Simulation summary

With r²SCAN, we obtain for LaCoSi2 (space group R-3m) an incompressibility of 122 GPa.

Calculations on C on O's site next to F on O's site in monoclinic HfO2 (space group P21/c) with HSE (remark: C_O–F_O(+7) has rearranged away from the named sites; C_O–F_O(+7) may not be converged; shallow levels aren't counted) yield a highest stable charge state of 7 e.

Calculations on V5Al8 (space group Fmm2) with r²SCAN yield a Fermi-level DOS projected onto V 3d orbitals (per eV per V atom) of 0.39 and a Fermi-level DOS projected onto Al 3p orbitals (per eV per Al atom) of 0.093.

Calculations on ZrNiZn4 (space group Pmma) with r²SCAN yield a ΔE_f of -0.28 eV atom⁻¹.

With r²SCAN, we obtain for TiZn5 (space group Cmmm) a bulk resistivity times mean free path along the axis where the product is largest of 20.6 ×10⁻¹⁶ Ω m².

With r²SCAN, we obtain for BaSn2O3 (space group C2/c) a volume of 20.9 Å3/atom.

Calculations on Sr2AlSn (space group P21/m) with r²SCAN yield a reflectivity at 450 nm of 44 %, a reflectivity at 550 nm of 42 %, a reflectivity at 633 nm of 45 % and a reflectivity at 650 nm of 46 %.

With r²SCAN, we obtain for TiCu4Au (space group F-43m) an Im ε_inter at ħω = 3 eV of 15 and an Im ε_inter at ħω = 5 eV of 5.6.

Calculations on GaIn2BP4 (space group Pm) with r²SCAN yield a calculated minimum vertical band gap of 0.737 eV.

Calculations on CdHg2Zn2Te5 (space group R3m) with Stillinger-Weber (force field) yield a lowest Γ-point phonon frequency excluding acoustic modes (imaginary reported as negative) of 23.09 cm-1.

Calculations on Pd2AgGa6 (space group C2/m) with r²SCAN (remark: metallic, and in good metals electrons carry most of the heat) yield a B/G of 3.22, a speed of sound (longitudinal) of 3.77 km/s, a transverse wave speed c_T of 1.77 km/s, a v_m of 1.99 km/s, a characteristic Debye temperature Θ of 231 K and a minimal lattice thermal conductivity (k_min) of 0.62 W/(m K).

Calculations on ThTc2Si2 (space group I4/mmm) with r²SCAN yield a Si 3p PDOS per atom integrated over occupied states of 2.7 and a DOS-weighted average of E − E_F over occupied Si 3p states of -3.28 eV.

Calculations on Fe2As2O7·2H2O (space group P21/c) with r2SCAN+U yield a Fe 3d PDOS per atom integrated over occupied states of 6.2, a band center ε_3d − E_VBM of occupied Fe states of -3.30 eV, a H 1s PDOS per atom integrated over occupied states of 0.3, a band center ε_1s − E_VBM of occupied H states of -8.77 eV, an As 4s PDOS per atom integrated over occupied states of 0.5 and a band center ε_4s − E_VBM of occupied As states of -10.67 eV.

Calculations on Sc6C2O2N (space group C2/m) with r²SCAN yield a L* of 62, a CIE 1976 a* coordinate of -2, a b* coordinate in CIELAB colour space of 0.00 and a C* of 2.

With r²SCAN, we obtain for PtCu2Zn8 (space group Imm2) a bulk resistivity times mean free path along the axis where the product is largest of 15.6 ×10⁻¹⁶ Ω m².

With r2SCAN+rVV10 with HSE06 band edges, we obtain for an O-on-As substitution (O_As) in Ge2SiAs3 (space group C2/m) (Wyckoff 4i, x = 0.34, y = 0, z = 0.33, growth conditions giving the defect its lowest formation energy) a defect formation energy at the valence band maximum (q = +1) of 2.77 eV, a defect formation energy at the valence band maximum (q = 0) of 2.94 eV and a defect formation energy at the valence band maximum (q = -1) of 3.39 eV.

Calculations on a Cd-on-Se antisite defect (Cd_Se) in Mg2Cd3Se5 (space group I-4m2) (Wyckoff position 2c at (0, 0.5, 0.25)) with DD-RSH-CAM yield a (+2/+1) thermodynamic transition level above the valence band edge of 2.06 eV, a (+2/+1) thermodynamic transition level below the conduction band edge of 0.86 eV, a (+1/0) thermodynamic transition level above the valence band edge of 2.28 eV, a (+1/0) thermodynamic transition level below the conduction band edge of 0.64 eV, a (0/-1) thermodynamic transition level above the valence band edge of 2.90 eV and a (0/-1) thermodynamic transition level below the conduction band edge of 0.02 eV.

Calculations on cerium dialuminide (space group Fd-3m) with MS2 yield a magnetization M of 0.35 Bohr magnetons per atom.

With r2SCAN+rVV10, we obtain for TaVS4 (space group P2/m) a volume of 19.6 Å3/atom.

Calculations on Sr2Pt4InGe3 (space group P-4m2) with r²SCAN yield a modulus of the indium nuclear quadrupole coupling e²Qq/h of 109 MHz and a highest ν_NQR(In) of 18.2 MHz.

Calculations on AgZrSi2O7 (space group C2) (absolute temperature 300 K) with r²SCAN yield an a-axis lattice thermal conductivity of a single 100 nm grain of 1.9 W/(m K), a b-axis κ_ph within one 100 nm crystallite of 1.7 W/(m K) and a c-axis lattice thermal conductivity of a single 100 nm grain of 2.0 W/(m K).

Calculations on Zr3Zn2O (space group P4132) with r²SCAN yield an elastic constant C11 of 235 GPa, an elastic constant C12 of 83.9 GPa and an elastic constant C44 of 71.2 GPa.

Calculations on Sc3Au4Zn2 (space group C2/m) with r²SCAN yield a real part ε_1 of the complex permittivity for 633 nm light of -0.92 and an absorptive part ε_2 of the complex permittivity for 633 nm light of 16.

With GGA-PBEsol, we obtain for a neutral O vacancy (site 2 of 5) in Li2UMo2O10 (space group P-1) (30-atom cell) a calculated largest E_g near the Fermi energy of 1.983 eV and a calculated E_LUMO − E_HOMO of 0.531 eV.